Computed values

Formula	Symmetry	System	Theory	Remark	Reciprocal of the direction-averaged inverse hole effective mass [m_e]	lab value
MoW3Te8	P-6m2	under uniaxial strain of +2.4% in the [11-20] direction	GGA-PBEsol	doubtful	1.308	-
ZrSi2O6	C222	-	optB88-vdW	doubtful	1.957	-
ReK2I4Cl2	I4/mmm	-	AM05	doubtful	1.744	-
MgGeN2	P3m1	+3% biaxial strain in the (0001) plane	r²SCAN	doubtful: the gap is so narrow that the bands may be inverted	0.340	-
As2O3	P-3m1	-	r²SCAN	-	0.822	-
cubic barium fluoride	-	pressurized to 5 GPa	LDA (VWN)	doubtful	3.054	-
Mg2SrSb2	P-3m1	-	DFT-LDA	-	0.227	-
ScAlN2	R3m	-	GGA-PBE	doubtful	4.323	-
Nowotny–Juza MgLiAs	-	pressurized to 10 GPa	DFT-LDA	-	0.305	-
Al2ScLaO6	P4/mmm	constrained to the LaYAl2O6 lattice	r²SCAN+D3(BJ)-ATM	doubtful	0.870	-
K2PdC2	P-3m1	-	GGA-PBEsol	doubtful	0.732	-
zinc blende ZnTe	-	pressurized to 1.5 GPa	LAK	-	0.238	ZnTe (F-43m) at ambient pressure: hole mass 0.6 m_e (300 K)